Simulation summary

| Crystal | Theory | Result |
|---|---|---|
| TiN(100)/SrZn<sub>2</sub>As<sub>2</sub>(0001) junction | r2SCAN+rVV10 | shortest interatomic distance across the interface 2.19 Å; interfacial dipole -1.16 eV |
| Ti<sub>2</sub>AlC(0001)/cubic GeTe(111) junction | r2SCAN+rVV10 | shortest interatomic distance across the interface 2.69 Å; interfacial dipole 0.47 eV |
| NiSi<sub>2</sub>(111)/Bi<sub>2</sub>Te<sub>3</sub>(0001) junction | r2SCAN+rVV10 | shortest interatomic distance across the interface 2.87 Å |
| W<sub>5</sub>Si<sub>3</sub>(110)/Te(10-10) junction | r2SCAN+rVV10 | shortest interatomic distance across the interface 2.63 Å; interfacial dipole 0.01 eV |